First-principles data

1. AuSnF₉ (P3̄): r2SCAN+rVV10 volume 12.7 Å³ per atom
2. Rb₂KCrOF₅ (Fmm2): HSE06 hybrid DFT computed band gap 2.56 eV
3. Ti3VIn2N2 (P3m1): r2SCAN with spin–orbit coupling orbital moments (spins along [0.50 1 0.07], V) -0.015 μB
4. RbTi2SbO6 (C2/c): r2SCAN meta-GGA mean Bader charge (Rb) 0.86 e, mean Bader charge (Ti) 2.25 e, mean Bader charge (Sb) 2.00 e, mean Bader charge (O) -1.23 e